Computed values

| compound | space group | functional | remark | calculated onset above band gap [eV] | onset of direct absorption at 10 per μm [eV] | direct absorption at 589 nm [per μm] | efficiency of an ideal solar cell 0.5 μm thick by direct absorption [%] |
|---|---|---|---|---|---|---|---|
| tetragonal Ba4N5Np | I4 | r2SCAN shifted to the HSE06 gap | - | 0.71 | 2.78 | 0.66 | 12.9 |
| monoclinic Na2NdSe4Y | P2/m | r2SCAN+rVV10 shifted to the HSE06 gap | 4f levels left out | 0.76 | 3.46 | 0.00 | 3.0 |
| tetragonal BaMn2Sb2 | I4/mmm | r2SCAN+rVV10 shifted to the HSE06 gap | - | 0.31 | 1.52 | 23 | 20.2 |
| orthorhombic AgInSeTe | I212121 | r2SCAN+rVV10 shifted to the HSE06 gap | - | 0.06 | 2.22 | 8.6 | 28.9 |
| 6H-perovskite Ba3O9Os2Zn | - | r2SCAN shifted to the HSE06 gap | - | 0.16 | 2.76 | 0.00 | 10.4 |
| triclinic O10Ru3Sr2 | P-1 | r2SCAN shifted to the HSE06 gap | - | 0.22 | 1.84 | 17 | 24.8 |
| monoclinic Cs3Np2Se6U | C2/m | r2SCAN+rVV10 shifted to the HSE06 gap | - | 0.01 | 1.44 | 11 | 31.1 |
| RaFe2Se3 | Pm | r2SCAN+rVV10 shifted to the HSE06 gap | - | 0.08 | 2.15 | 2.0 | 20.0 |